Calculated properties

When CuAlTe₂(001) [I4̄2d]/BaSnO₃(100) [Pm3̄m], fit 2 is calculated with r2SCAN+rVV10 with HSE06 band edges, the valence band offset ΔEv (positive if lower in BaSnO₃) is 0.824 eV and the conduction band offset ΔEc (positive if lower in BaSnO₃) is 0.351 eV. We ran r²SCAN on Sr₂Pd₃Al₄Si (space group P4̄m2, No. 115) and found that its real permittivity ε′ at 633 nm is -11 and its imaginary part of the relative permittivity at 633 nm is 19. We ran r2SCAN+U on BaMo(PO4)2 (space group P-3) and found that its bulk-to-shear modulus ratio is 1.80, its longitudinal sound velocity is 4.65 km s⁻¹, its transverse elastic wave velocity vt is 2.63 km s⁻¹, its average elastic wave velocity vm is 2.92 km s⁻¹, its ΘD is 364 K and its minimum lattice thermal conductivity is 0.97 W/m-K. When Sc₂Ag₂AlGa (space group Amm2, No. 38) is calculated with r2SCAN+rVV10, the volume is 18.3 Å3/atom. When alpha-Tb₂S₃ (T = 300 K) is calculated with r²SCAN, the κL ∥ a (within one 100 nm grain) is 1.6 W/m-K, the intragranular κ_lat along the b axis (grain size 100 nm) is 3.0 W/m-K and the c-axis lattice thermal conductivity of a single 100 nm grain is 1.3 W/m-K. We ran r²SCAN on YNiGa₂ (space group Cmcm, No. 63) and found that its ħω_ph at 50% of cumulative ρ(77 K) is 13 meV. We ran r2SCAN+rVV10 on Rb₄SrBr₆ (space group R3̄c, No. 167) and found that its in-plane (ab) hole effective mass is 10 m_e and its hole effective mass along [001] is 26 m_e. We ran r2SCAN shifted to the HSE06 gap on Na₂Zn(OH)₄ (space group P2₁/c, No. 14) and found that its static refractive index n(0) is 1.55, its optical dielectric constant is 2.41, its optical constant n at 589 nm is 1.57, its birefringence in the long-wavelength limit is 0.021, its birefringence at 589 nm is 0.021 and its Abbe coefficient is 50. We ran r²SCAN on Co₃Rh₄Pt (space group P6̄m2, No. 187) and found that its density is 12.35 g/cc, its formation energy ΔEcp relative to the most competing phases is 45 meV atom⁻¹, its cohesive energy is 5.22 eV per atom and its N(EF) is 0.69 per eV per atom. We ran r²SCAN on Zr₁₂TiZn₃ (space group P4/mmm, No. 123) and found that its Drude plasma energy ħΩ_p is 2.59 eV, its RMS Fermi velocity is 2.38 ×10⁵ m/s, its product of resistivity and mean free path is 18.9 ×10⁻¹⁶ Ω m², its smallest principal plasma frequency is 2.37 eV, its maximum plasma energy ħω_p is 2.69 eV and its best-axis ρλ is 17.0 ×10⁻¹⁶ Ω m². When Bi₃ScCr₂O₁₂ (space group C2/c, No. 15) is calculated with r²SCAN, the formation enthalpy is -1.95 eV per atom. We ran r2SCAN+SOC on Ta₂MoO₆ (space group P3̄1m, No. 162) and found that its density of states N(E) averaged over approximately EF ± 0.2 eV is 0.439 states/eV per atom, its maximum site-projected spin moment is 2.546 μB and its maximum on-site orbital magnetic moment (absolute value) is 0.063 μB. When TeSe₅ (space group C2, No. 5) is calculated with r2SCAN+rVV10 and r2SCAN, the C46 is -10.1 GPa. We ran HSE06 on a (001)-oriented Sr₃WO₆ surface (space group P2₁/c, No. 14) (O termination above 2 Sr, from the bulk band edges) and found that its surface ionisation energy is 5.44 eV. When BaMnSe₂ (space group P2₁/c, No. 14) is calculated with r2SCAN+rVV10, the magnitude of CQ(Mn) is 15.9 MHz and the highest pure quadrupole resonance frequency of manganese is 4.25 MHz. We ran r2SCAN+rVV10 on LaSbAs2 (space group Cm) (remark: metallic, and in good metals electrons carry most of the heat) and found that its bulk-to-shear modulus ratio is 1.67, its longitudinal sound velocity is 4.14 km s⁻¹, its transverse elastic wave velocity vt is 2.39 km s⁻¹, its average elastic wave velocity vm is 2.65 km s⁻¹, its ΘD is 266 K and its minimum lattice thermal conductivity is 0.56 W/m-K.